| formula | theory | remark | Φ_Bn [eV] | Φ_Bp [eV] |
|---|---|---|---|---|
| Cu(110) contact on CuBSe2(110) | r²SCAN+rVV10 with HSE06 band edges | this method failed a lab check: a barrier's change between two metals on one substrate | 1.64 | 0.71 |
| VN(100)/antimonene monolayer contact | r²SCAN+rVV10 with HSE06 band edges | this method failed a lab check: a barrier's change between two contacts, against spectra | 0.441 | 1.03 |
| CaSi/Si(110) Schottky contact, with interfacial N | r²SCAN with HSE06 band edges | this method failed its lab check | 0.73 | 0.39 |
| NiGa/InP(110) Schottky contact | r²SCAN with HSE06 band edges | this method failed a lab check: a barrier's change between two contacts on one III–V crystal; this method failed a lab check: a barrier's change between two nitrides or other such compounds on Si or Ge | 0.331 | 1.00 |
| Pt(100) contact on trigonal La2O3(0001), lattice match 2 | r²SCAN+rVV10 with HSE06 band edges | this method failed a lab check: a barrier's change between two metals on one substrate | 3.19 | 2.08 |
| Ru(10-10)/PdSe2 monolayer contact | r²SCAN+rVV10 with HSE06 band edges | the sheet didn't stay whole; this method failed a lab check: a barrier's change between two contacts, against spectra | 1.223 | 1.022 |
| Ti(0001) contact on Na2Te(111) | r²SCAN+rVV10 with HSE06 band edges | this method failed a lab check: a barrier's change between two metals on one substrate | -0.22 | 2.94 |
| Cu(100)/antimonene monolayer contact | r²SCAN+rVV10 with HSE06 band edges | this method failed a lab check: a barrier's change between two contacts, against spectra | 0.759 | 0.710 |
| Ti(0001)/phosphorene monolayer contact | r²SCAN+rVV10 with HSE06 band edges | the sheet didn't stay whole; this method failed a lab check: a barrier's change between two contacts, against spectra | 0.820 | 0.698 |
| P42/mnm TaO2(100) on P42/nmc HfO2(100) | r²SCAN+rVV10 with HSE06 band edges | this method failed a lab check: a barrier's change between two metals on one substrate | 1.17 | 5.13 |
| Ti2C(110) contact on c-BN(110) | r²SCAN+rVV10 with HSE06 band edges | this method failed a lab check: a barrier's change between two metals on one substrate | 2.76 | 3.03 |
| NiSb(0001) contact on YSF(0001) | r²SCAN+rVV10 with HSE06 band edges | this method failed a lab check: a barrier's change between two metals on one substrate | 0.79 | 2.74 |